At the PBEsol, for the best-conducting or the mean polarisation level, Mg3Zr9C2N10 (space group P-3m1) (wavelength: 555, thickness: 200) (remark: above a zero of ε1 at 1.88 eV that is too damped to count) shows a lowest plasmon excitation energy (polarization-averaged or polarized along the best-conducting direction) of 19.11 eV.